{"compound": "Cs3Tl3SrI8", "space_group": "R-3m", "method": "r²SCAN+rVV10", "iodine 5p band centre (filled states only, valence band top at zero) [eV]": -1.10}
{"compound": "Ga₂BaSb₂", "space_group": "Pnma", "method": "r²SCAN+rVV10", "antimony 5s band centre (filled states only, valence band top at zero) [eV]": -9.15, "antimony 5p occupation number per atom": 3.8, "antimony 5p band centre (filled states only, valence band top at zero) [eV]": -2.46}
{"compound": "Np₂PdBaS₄", "space_group": "Cmcm", "method": "r2SCAN", "neptunium 5f band centre (filled states only, valence band top at zero) [eV]": -0.74, "sulfur 3p occupation number per atom": 4.7, "sulfur 3p band centre (filled states only, valence band top at zero) [eV]": -3.91}
{"compound": "Li2Ba2USe5", "space_group": "C2/m", "method": "r²SCAN+rVV10", "selenium 4p band centre (filled states only, valence band top at zero) [eV]": -2.41}